## γ′-Cu3Al(100)/zinc-blende aluminum antimonide (111)B interface
r²SCAN+rVV10 results
shortest distance across the interface: 2.46 Å
interface dipole (ID): -0.217 eV

## cubic K2Te in No. 225, Te vacancy (VTe), in the growth that favours it most
r²SCAN+rVV10 with HSE06 band edges results
remark: further charges may be stable
E_form (EF at midgap): -0.14 eV

## rhombohedral CuLuO2 in No. 166
HSE results
computed direct gap Eg^dir: 4.08 eV
computed band gap in the presence of spin-orbit coupling: 3.89 eV

## IrPTe in Pbca, electrons
r²SCAN + spin-orbit coupling results
remark: The undoped crystal's own electrons and holes change the coefficient by 10 μV/K or more up to 10¹⁸ per cm³ at 900 K, and the second set's often at heavier doping and lower temperature too. Those values hang on the gap, and on giving electrons and holes the same relaxation time. r2SCAN usually makes a gap too narrow. HSE06 gives these bands a gap of 1.54 eV
S at carrier concentration 1e+18 cm⁻³ and T = 300 K: -486 μV K⁻¹
S at carrier concentration 1e+19 cm⁻³ and T = 300 K: -291 μV K⁻¹
S at carrier concentration 1e+20 cm⁻³ and T = 300 K: -119 μV K⁻¹
S at carrier concentration 1e+21 cm⁻³ and T = 300 K: -39 μV K⁻¹

## trigonal Ca2F6Zn in No. 164
GGA-PBEsol results
remark: without LO-TO splitting
highest Γ-point phonon frequency: 496 cm⁻¹

## tetragonal Al2MgTe4 in No. 82, (100) face
r²SCAN+rVV10 results
E_surf: 0.6 J m⁻²

## trigonal Cl6LiPuTl in No. 163
r²SCAN+rVV10 results
magnetic moment on the plutonium atom: 3.87 μ_B

## Rh3Pt2Ni in P3m1
r²SCAN results
remark: not the ground state
D_calc: 14.91 g cm⁻³
avg. NN distance rNN: 2.642 Å
cell length a: 2.718 Å
unit cell dimension c: 13.19 Å
average distance from the Rh site to its 12 nearest neighbors: 2.715 Å

## zincite (OZn), Mg-Na pair (MgZn–NaZn)
HSE results
remark: a level of Mg_Zn–Na_Zn(0) may be missing; a level of Na_Zn may be missing
pair binding energy for Mg_Zn^0 + Na_Zn^-1 + h⁺ -> (Mg_Zn-Na_Zn)^0 (energy cost of separating the pair): 0.07 eV

## orthorhombic zinc orthostannate (101) [spinel (111)]/zircon-type yttrium orthovanadate (110) interface
r²SCAN+rVV10 results
interface separation energy: 0.77 J m⁻²
shortest distance across the interface: 1.89 Å
interface dipole (ID): 0.30 eV

## tetragonal Au9PdPt2 in No. 123
r²SCAN results
CIELAB lightness: 78
CIELAB red-green coordinate a*: 6
CIELAB b*: 0.00
C* (CIELAB color): 6

## hexagonal Al3BC3 in No. 194
r²SCAN results
ΔEf: -0.2 eV atom⁻¹